Calculated properties

Task: estimate the PBEsol result for HfNb4 (C2/m).
Answer: lowest Γ-point phonon frequency excluding acoustic modes (imaginary reported as negative) 60.36 cm-1